Calculated properties

When BaAg7Cl12 [Im-3] is calculated with r²SCAN+rVV10 (remark: the magnetic order is undecided), the total spin moment per formula unit is 0.74 μB.
We ran r²SCAN+rVV10 on Bi₂SnTe₅ [P4/mmm, No. 123] and found that its total spin moment per formula unit is 0.00 μB.
We ran r2SCAN on Au₂I₅Li₃ [C222₁, No. 20] and found that its total spin moment per formula unit is 0.00 μB.
We ran PBE on cesium auride [P6₃/mmc, No. 194] and found that its total spin moment per formula unit is 0.00 μB.
We ran r2SCAN on B₄Fe₄Na [P4₂/n, No. 86] and found that its total spin moment per formula unit is 0.00 μB.
When Fe3Ni3B2 [P21] is calculated with r²SCAN+rVV10, the total spin moment per formula unit is 8.2 μB.
We ran r²SCAN+rVV10 on CuLuOSe [P4/nmm, No. 129] and found that its total spin moment per formula unit is 0.00 μB.
When F₂Fe₂OSe₂Sr₂ [I4/mmm, No. 139] is calculated with PBEsol (remark: other calculations of this phase find no net moment), the total spin moment per formula unit is 7.72 μB.